First-principles data

- Pr2O2Te (I4/mmm), electrons: r2SCAN+SOC (PF/τ)_max (300 K) 16 ×10¹⁰ W/(m K² s), (PF/τ)_max (600 K) 32 ×10¹⁰ W/(m K² s), (PF/τ)_max (900 K) 46 ×10¹⁰ W/(m K² s)
- γ-indium(II) selenide (R3m, #160), electrons: HSE06+SOC largest ratio of power factor to scattering time at 600 K with a thermopower of at least 100 μV/K in magnitude 3.9 ×10¹⁰ W/(m K² s), largest ratio of power factor to scattering time at 900 K with a thermopower of at least 100 μV/K in magnitude 7.9 ×10¹⁰ W/(m K² s)
- SrSnF6 (Fm-3m, #225), holes: HSE06+SOC (remark: The holes are so heavy that they may hop rather than move in bands, which the calculation assumes) (PF/τ)_max (300 K) 21 ×10¹⁰ W/(m K² s), (PF/τ)_max (600 K) 22 ×10¹⁰ W/(m K² s), (PF/τ)_max (900 K) 19 ×10¹⁰ W/(m K² s)
- MgIn2Te2Se2 (C2, #5), electrons: HSE06+SOC (PF/τ)_max (300 K) 2.8 ×10¹⁰ W/(m K² s), (PF/τ)_max (600 K) 11 ×10¹⁰ W/(m K² s), (PF/τ)_max (900 K) 22 ×10¹⁰ W/(m K² s)
- ilmenite magnesium metastannate, holes: r2SCAN+SOC (PF/τ)_max (300 K) 29 ×10¹⁰ W/(m K² s), (PF/τ)_max (600 K) 41 ×10¹⁰ W/(m K² s), (PF/τ)_max (900 K) 42 ×10¹⁰ W/(m K² s)
- Cu2HgSiTe3Se (Cm, #8), electrons: HSE06+SOC (PF/τ)_max (300 K) 2.8 ×10¹⁰ W/(m K² s), (PF/τ)_max (600 K) 10 ×10¹⁰ W/(m K² s), (PF/τ)_max (900 K) 22 ×10¹⁰ W/(m K² s)
- CrVO4-type thallic phosphate, holes: r2SCAN+SOC largest ratio of power factor to scattering time at 300 K with a thermopower of at least 100 μV/K in magnitude 12 ×10¹⁰ W/(m K² s)
- CaAgBi (P63mc, #186), holes: r2SCAN+SOC (remark: The undoped crystal's own electrons and holes change the coefficient by 10 μV/K or more up to 10²⁰ per cm³ at 300 K, up to 10²⁰ at 600 K and up to 10²⁰ at 900 K, and the second set's often at heavier doping and lower temperature too. Those values, of which some even have their sign reversed, hang on the overlap, and on giving electrons and holes the same relaxation time. r2SCAN can close a real gap. HSE06 gives these bands no gap) (PF/τ)_max (300 K) 0.77 ×10¹⁰ W/(m K² s), (PF/τ)_max (600 K) 2.9 ×10¹⁰ W/(m K² s), (PF/τ)_max (900 K) 6.7 ×10¹⁰ W/(m K² s)
- In2SeS2 (I41md), holes: HSE06+SOC (PF/τ)_max (300 K) 7.1 ×10¹⁰ W/(m K² s), (PF/τ)_max (600 K) 12 ×10¹⁰ W/(m K² s), (PF/τ)_max (900 K) 13 ×10¹⁰ W/(m K² s)
- Bi6SeO12 (R-3), holes: r2SCAN+SOC (PF/τ)_max (300 K) 16 ×10¹⁰ W/(m K² s), (PF/τ)_max (600 K) 28 ×10¹⁰ W/(m K² s), (PF/τ)_max (900 K) 32 ×10¹⁰ W/(m K² s)
- chalcopyrite copper gallium ditelluride (I-42d, #122), holes: HSE06+SOC largest ratio of power factor to scattering time at 900 K with a thermopower of at least 100 μV/K in magnitude 32 ×10¹⁰ W/(m K² s)
- Y2CrO6 (C2/c, #15), electrons: r2SCAN+SOC (remark: The electrons are so heavy that they may hop rather than move in bands, which the calculation assumes) (PF/τ)_max (300 K) 7.4 ×10¹⁰ W/(m K² s), (PF/τ)_max (600 K) 13 ×10¹⁰ W/(m K² s), (PF/τ)_max (900 K) 14 ×10¹⁰ W/(m K² s)
- BaGaAlO4 (C2, #5), electrons: HSE06+SOC (PF/τ)_max (300 K) 2.7 ×10¹⁰ W/(m K² s), (PF/τ)_max (600 K) 7.4 ×10¹⁰ W/(m K² s), (PF/τ)_max (900 K) 13 ×10¹⁰ W/(m K² s)
- Mg3Hf2TiN6 (C2/m, #12), electrons: r2SCAN+SOC (remark: The undoped crystal's own electrons and holes change the coefficient by 10 μV/K or more up to 10¹⁸ per cm³ at 900 K, and the second set's often at heavier doping and lower temperature too. Those values hang on the gap, and on giving electrons and holes the same relaxation time. r2SCAN usually makes a gap too narrow. HSE06 gives these bands a gap of 1.73 eV) (PF/τ)_max (300 K) 12 ×10¹⁰ W/(m K² s), (PF/τ)_max (600 K) 33 ×10¹⁰ W/(m K² s), (PF/τ)_max (900 K) 52 ×10¹⁰ W/(m K² s)
- Sr4Zn3F14 (P-62m, #189), holes: r2SCAN+SOC (remark: The holes are so heavy that they may hop rather than move in bands, which the calculation assumes) (PF/τ)_max (300 K) 8.4 ×10¹⁰ W/(m K² s), (PF/τ)_max (600 K) 10 ×10¹⁰ W/(m K² s), (PF/τ)_max (900 K) 10 ×10¹⁰ W/(m K² s)
- LaInOSe2 (P4/nmm, #129), electrons: HSE06+SOC largest ratio of power factor to scattering time at 300 K with a thermopower of at least 100 μV/K in magnitude 4.4 ×10¹⁰ W/(m K² s)